{"compound": "β-SrSi2", "method": "PET-OMAD-S (machine-learned potential)", "entropy S at T = 298.15 K [J/(mol K)]": 90.96}
{"compound": "nickeline (NiAs)", "space_group": "P63/mmc", "measured": "standard entropy 45.38 J/(mol K) (single crystal, 298.15 K)", "method": "GGA-PBEsol", "entropy S at T = 298.15 K [J/(mol K)]": 66.60}
{"compound": "MoW2", "space_group": "I4/mmm", "method": "PET-OMAD-S (machine-learned potential)", "entropy S at T = 298.15 K [J/(mol K)]": 96.12}
{"compound": "YRbS2", "space_group": "R-3m", "method": "GGA-PBEsol", "entropy S at T = 298.15 K [J/(mol K)]": 137.52}
{"compound": "B2NP", "space_group": "P-4m2", "method": "GGA-PBEsol", "entropy S at T = 298.15 K [J/(mol K)]": 30.524}
{"compound": "AlB2-type VB2", "system": "pressure: 5 GPa", "measured": "VB2 (P6/mmm) at ambient pressure: standard entropy 30.12 J/(mol K) (298.15 K)", "method": "PET-OMAD-S (machine-learned potential)", "entropy S at T = 298.15 K [J/(mol K)]": 30.84}
{"compound": "AlCuTi", "space_group": "P3m1", "method": "PET-OMAD-S (machine-learned potential)", "entropy S at T = 298.15 K [J/(mol K)]": 92.61}
{"compound": "AlB2-type MgB2", "measured": "standard entropy 8.6 cal/(mol K) (298 K)", "method": "PET-OMAD-S (machine-learned potential)", "entropy S at T = 298.15 K [J/(mol K)]": 34.23}
{"compound": "sudburyite (PdSb)", "method": "PET-OMAD-S (machine-learned potential)", "entropy S at T = 298.15 K [J/(mol K)]": 84.32}
{"compound": "3R-CaSi2", "method": "GGA-PBEsol", "entropy S at T = 298.15 K [J/(mol K)]": 74.67}
{"compound": "AlB2-type TiB2", "space_group": "P6/mmm", "measured": "standard entropy 28.49 J/(mol K) (AlB2 type, 298 K)", "method": "PET-OMAD-S (machine-learned potential)", "entropy S at T = 298.15 K [J/(mol K)]": 28.017}
{"compound": "WC-type MoP", "system": "pressure: 8 GPa", "method": "PET-OMAD-S (machine-learned potential)", "entropy S at T = 298.15 K [J/(mol K)]": 39.60}
{"compound": "PtCs2C2", "space_group": "P-3m1", "method": "GGA-PBEsol", "entropy S at T = 298.15 K [J/(mol K)]": 201.15}
{"compound": "BeHfSi", "space_group": "P63/mmc", "method": "GGA-PBEsol", "entropy S at T = 298.15 K [J/(mol K)]": 62.28}
{"compound": "AlB2-type ScB2", "system": "pressure: 10 GPa", "method": "GGA-PBEsol", "entropy S at T = 298.15 K [J/(mol K)]": 30.78}
{"compound": "bromellite (BeO)", "system": "pressure: 6 GPa", "measured": "BeO (bromellite, P63mc) at ambient pressure: standard entropy 13.77 J/(mol K) (298 K)", "method": "PET-OMAD-S (machine-learned potential)", "entropy S at T = 298.15 K [J/(mol K)]": 14.200}